With GFN1-xTB (tight binding), we obtain for ZrS$_{2}$ (#227) a cell volume V (48 atoms) of 1184 Å³.
Calculations on SrSn$_{2}$O$_{3}$ (#73) with DFT-HSE06 yield a cell volume V of 1003 Å³, a number of atoms in the cell of 48 and a volume per atom of 20.89 Å³.
Calculations on Mo2IrAg2Pt3 (Pmm2) with DFT-PBEsol yield a cell volume V (Z = 1) of 121.2 Å³.
Calculations on Ge$_{2}$BiSbTe$_{5}$ (#8) with DFT-PBE yield a cell volume V of 595.0 Å³ and a number of atoms in the cell of 18.
With PET-MAD-S 1.6+D3(BJ) (machine-learned potential), we obtain for KCuF$_{2}$ (#122) a cell volume V (16 atoms) of 241.6 Å³ and a volume per atom of 15.10 Å³.
Calculations on TaCo (P-6m2) with EAM (force field) yield a cell volume V (2 atoms) of 27.85 Å³ and a volume per atom of 13.92 Å³.
With DFT-r2SCAN, we obtain for Rb$_{2}$SnW$_{3}$O$_{12}$ (#5) a cell volume V (Z = 2) of 560.2 Å³.
Calculations on FeCoB (#69) with PET-OMat-S (machine-learned potential) yield a cell volume V of 211.8 Å³, a number of atoms in the cell of 24 and a volume per atom of 8.826 Å³.